Simulation summary

Rb2Li2ZrSe4 (C222) was studied in r2SCAN+rVV10, where its cell volume (Z = 2) equals 526.7 Å³.
CsNaGa2H8 (R-3) was studied in r2SCAN, where its cell volume (hexagonal axes) equals 599.8 Å³ and its number of formula units Z equals 3.
Within r2SCAN+D3(BJ)-ATM, SrCa3Sn2O8 (Pm) is found to have a cell volume of 187.0 Å³ and a number of formula units Z of 1.
Within r2SCAN, NdCrS3 (Pnma) is found to have a cell volume (Z = 4) of 384.0 Å³.